Calculated properties

Task: estimate the GFN1-xTB (tight binding) result for orthorhombic Si4CSn3 (space group Pmm2).
Answer: cell volume V 171.1 Å³ and number of formula units Z 1

Task: estimate the r2SCAN+rVV10 result for orthorhombic CaV3O5 (space group Cmcm).
Answer: cell volume V (Z = 4) 371.9 Å³

Task: estimate the GGA-PBE result for orthorhombic LiRh2B2 (space group Fddd).
Answer: cell volume V (40 atoms) 546.0 Å³ and volume per atom 13.65 Å³

Task: estimate the r²SCAN result for LiYPd2Bi2 (space group P63/mmc).
Answer: cell volume V 259.3 Å³ and number of formula units Z 2

Task: estimate the r²SCAN result for tetragonal TlAlTe2 (space group I4/mcm).
Answer: cell volume V 512.3 Å³, number of atoms in the cell 16 and volume per atom 32.02 Å³

Q: What does r²SCAN give for CaYNi (space group Cmcm)?
A: The cell volume V is 326.8 Å³, the number of formula units Z is 4 and the volume per atom is 27.23 Å³.

Q: What does r²SCAN give for orthorhombic WAl2 (space group Cmmm)?
A: The cell volume V is 180.1 Å³ and the number of formula units Z is 4.

Task: estimate the GGA-PBE result for orthorhombic Tb3V2Ge3 (space group Cmcm).
Answer: cell volume V (Z = 4) 669.8 Å³

Q: What does GGA-PBEsol give for orthorhombic Si3GeO8 (space group P2_12_12)?
A: The cell volume V is 354.4 Å³ and the number of formula units Z is 2.

Task: estimate the r2SCAN+D3(BJ) result for monoclinic TaWS3Se (space group Pm).
Answer: cell volume V 115.6 Å³, number of atoms in the cell 6 and volume per atom 19.26 Å³

Task: estimate the GGA-PBEsol result for rhombohedral CsAg2RhF6 (space group R-3).
Answer: cell volume V (hexagonal axes, 30 atoms) 522.3 Å³

Task: estimate the GGA-PBE result for L10 PtZn.
Answer: cell volume V (Z = 1) 29.24 Å³